Simulation summary

1. CoRu2Ni (P4/mmm): PBEsol (remark: doubtful) net moment 0.3 μB/atom
2. CsCl-type OsSi: r²SCAN net moment 0.0 μB/atom
3. GaTa4Te4Se4 (F-43m): r2SCAN+rVV10 net moment 0.1 μB/atom
4. MnAl (Pmma): r²SCAN net moment 0.0 μB/atom